DFT results

formula  functional  remark  interface separation energy [J m⁻²]
ThIr5 (0001) [P6/mmm] grown on Li3Sb (111) [Fm-3m]  r²SCAN+rVV10  this method failed a lab check: work of separation  2.59